Calculated properties

Formula & Space group & Theory & Result \\
\hline
Ge2SbBiTe5 & P3m1 & DFT-LDA & unit cell volume (9 atoms) 257.4 Å³; volume per atom 28.60 Å³ \\
Pt & Fm-3m & GFN1-xTB (tight binding) & cell volume 69.13 Å³; number of atoms in the cell 4 \\
Li3Tl3PtO8 & R-3m & r²SCAN & volume of the conventional unit cell (hexagonal axes) 554.4 Å³; number of atoms in the cell 45; volume per atom 12.32 Å³ \\
LaY & R-3m & PET-OMat-S (machine-learned potential) & volume of the unit cell (hexagonal axes) 206.8 Å³; number of formula units Z 3 \\
tetragonal AgCuGa$_{2}$Se$_{4}$ & I-4 & GGA-PBEsol & unit-cell volume 369.0 Å³; number of atoms in the cell 16 \\
monoclinic Y$_{4}$CTe$_{2}$S & P2/m & r²SCAN & volume of the unit cell 190.6 Å³; number of formula units Z 1; volume per atom 23.82 Å³ \\
Hf3C2 & R-3m & MACE-MPA-0 (machine-learned potential) & unit cell volume (hexagonal axes, 15 atoms) 225.6 Å³ \\
tetragonal CsF$_{2}$ & I4/mmm & r²SCAN & volume of the conventional unit cell (6 atoms) 126.9 Å³; volume per atom 21.15 Å³ \\
SrCaO4 & C2 & AM05 & cell volume V 166.1 Å³; number of atoms in the cell 12 \\
orthorhombic lanthanum tantalate & - & MACE-MPA-0+D3(BJ) (machine-learned potential) & unit-cell volume 330.2 Å³; number of formula units Z 4; volume per atom 13.76 Å³ \\
orthorhombic NiRuP$_{2}$ & Pmn2$_{1}$ & r²SCAN & volume of the unit cell 105.0 Å³; number of formula units Z 2; volume per atom 13.12 Å³ \\
trigonal In$_{5}$AlSb$_{4}$As$_{2}$ & P3m1 & r²SCAN & volume of the conventional unit cell 383.6 Å³; number of formula units Z 1 \\
Rb2NaCdF6 & Fm-3m & PET-MAD-S 1.6 (machine-learned potential) & unit-cell volume 653.9 Å³; number of formula units Z 4 \\
CdMgTe2 & P3m1 & PBEsol+D3(BJ) & unit-cell volume 129.9 Å³; number of formula units Z 1 \\
tetragonal AgZn & P4/mmm & GGA-PBEsol & volume of the conventional unit cell 30.23 Å³; number of formula units Z 1 \\
orthorhombic Cs$_{2}$MgGe$_{3}$Se$_{8}$ & P2$_{1}$2$_{1}$2$_{1}$ & GGA-PBE & volume of the unit cell 1960 Å³; number of atoms in the cell 56 \\